Calculated properties

Task: estimate the optPBE-vdW result for YNi2Al2 [I4/mmm].
Answer: density of states N(E) averaged over approximately E_F ± 0.2 eV 0.830 states/eV per atom

Task: estimate the r2SCAN result for intermetallic Au6Cu [P4/mmm].
Answer: density of states N(E) averaged over approximately E_F ± 0.2 eV 0.256 states/eV per atom

Q: What does r2SCAN give for Cu3Au2Si (copper gold silicide) [Cm] (remark: metallic, and in good metals electrons carry most of the heat)?
A: The bulk/shear modulus ratio is 4.85, the longitudinal wave velocity is 3.83 km s⁻¹, the shear wave velocity is 1.54 km s⁻¹, the Debye velocity is 1.75 km s⁻¹, the Debye temperature is 215 K and the minimum lattice thermal conductivity κ_min is 0.66 W m⁻¹ K⁻¹.

Task: estimate the r2SCAN result for Sr4PdO6 (strontium palladium oxide) [R-3c] (for T = 600 K).
Answer: cubic anharmonic force as a percentage of the harmonic force at classical thermal displacements 22, percentage share of four-phonon interactions in the scattering of heat-conducting phonons 10 and percent of lattice heat conduction due to interband phonon tunneling 24

Q: What does r2SCAN give for Ti3MoRu2 [P4/mmm]?
A: The single-crystal elastic constant C33 is 369.8 GPa, the single-crystal elastic constant C44 is 76.56 GPa, the Poisson's ratio ν_H in the Hill approximation is 0.318, the polycrystalline longitudinal sound velocity is 6.333 km s⁻¹, the polycrystalline transverse sound velocity is 3.273 km s⁻¹ and the Debye temperature from elastic constants is 443.4 K.

Task: estimate the r2SCAN result for Ba2ScAs2 (barium scandium arsenide) [Ibam].
Answer: maximum on-site magnetic moment 0.29 μ_B, J_s 0.00 T, absolute value of the spin polarization at E_F 0.00 % and E(lowest non-FM order) − E(FM) -9 meV per magnetic atom

Task: estimate the r2SCAN result for RbLiO (rubidium lithium oxide) [Pnma].
Answer: m*_DOS (electrons) 0.43 m₀, effective density of states in the conduction band at 300 K 7e+18 per cm³, energy difference between the first and second conduction bands 1.47 eV, hole effective mass m_p* 13 m₀, hole DOS mass m_dh 29 m₀ and effective density of states in the valence band at 300 K 4e+21 per cm³

Task: estimate the r2SCAN result for Sc4NiRh2Au [R-3m].
Answer: electric field gradient V_zz at Ni 0.99 ×10²¹ V/m², EFG asymmetry parameter η at the Ni site 0.00, unsigned quadrupole coupling constant (QCC) of Ni 3.87 MHz, position of the highest-frequency peak in the nickel NQR spectrum 1.93 MHz, electric field gradient V_zz at Rh -0.19 ×10²¹ V/m² and EFG asymmetry parameter η at the Rh site 0.00

Task: estimate the HSE06 result for Ca2V(PO4)(P2O7) [P21/c].
Answer: ε_inf 2.91, refractive index n 1.70, double refraction 0.037, reflectivity below the band gap 0.068 and clamped-ion polarisability 18.6 Å³ per formula unit

Q: What does r2SCAN give for LaIr2GaGe (lanthanum iridium gallium germanide) [P4/nmm]?
A: The Fermi-level DOS projected onto La 5d orbitals (per eV per La atom) is 0.72, the Fermi-level DOS projected onto La 4f orbitals (per eV per La atom) is 0.11, the Fermi-level DOS projected onto Ir 5d orbitals (per eV per Ir atom) is 0.44, the Fermi-level DOS projected onto Ga 4s orbitals (per eV per Ga atom) is 0.063, the Fermi-level DOS projected onto Ga 4p orbitals (per eV per Ga atom) is 0.62 and the Fermi-level DOS projected onto Ge 4s orbitals (per eV per Ge atom) is 0.052.

Task: estimate the CHGNet 0.3.0 (machine-learned potential) result for intermetallic TaNb2Cr2Mo [Cmmm] ((010) biaxial strain, ε = -1.2%) (remark: without LO-TO splitting).
Answer: highest phonon wavenumber at q = 0 (without LO–TO splitting) 264 cm-1

Task: estimate the r2SCAN+rVV10 result for K2In3GaI6 (potassium indium gallium iodide) [C2/m].
Answer: volume 41 Å3/atom